Simulation summary

[r2SCAN] rutile rhodium dioxide: unit cell volume (6 atoms) = 62.13 Å³
[r2SCAN] CdTe (cadmium telluride): conventional cell volume = 282.4 Å³, number of atoms in the cell = 8
[r²SCAN+rVV10] Hf₂Se₃ in P6₃/mmc, #194: volume of the unit cell (Z = 2) = 234.5 Å³
[PBEsol] Ga₇As₃Sb₄ in Cm, #8: volume of the conventional unit cell (Z = 2) = 725.7 Å³
[PBE+U] Eu2Fe17B3 in R-3m: unit cell volume (hexagonal axes, Z = 3) = 842.8 Å³, volume per atom = 12.77 Å³
[MS-PBEl] LaPtAuGa₂ in P4/nmm, #129: unit-cell volume = 199.7 Å³, number of formula units Z = 2
[HSE06] WPdNi₄ in F4̄3m, #216: volume of the unit cell (Z = 4) = 280.5 Å³
[rVV10] Ga₃BP₄ in R3m, #160: unit-cell volume (hexagonal axes, Z = 3) = 450.5 Å³
[PET-MAD-S 1.6 (machine-learned potential)] ZnSc₂GeN₄ in I4̄, #82: unit-cell volume (16 atoms) = 205.0 Å³
[GFN1-xTB (tight binding)] GaAl₂BAs₄ in R3m, #160: cell volume V (hexagonal axes, Z = 3) = 482.2 Å³, volume per atom = 20.09 Å³
[MS-B86bl] Hf₃Cu in P4/mmm, #123: volume of the conventional unit cell = 76.67 Å³, number of atoms in the cell = 4
[r2SCAN] LiRh₂O₄ in P2₁/c, #14: unit cell volume (28 atoms) = 287.8 Å³
[r2SCAN] Co₃PtPd in R3m, #160: unit cell volume (hexagonal axes) = 191.8 Å³, number of formula units Z = 3
[SevenNet-0 (machine-learned potential)] Bi₂Se₂Te in I4̄m2, #119: volume of the conventional unit cell = 371.0 Å³, number of atoms in the cell = 10
[r2SCAN] La3Rh4P4 in Immm: unit cell volume = 409.6 Å³, number of atoms in the cell = 22
[PET-MAD-S 1.6 (machine-learned potential)] YScAl₄N₆ in Cm, #8: conventional cell volume (Z = 2) = 240.8 Å³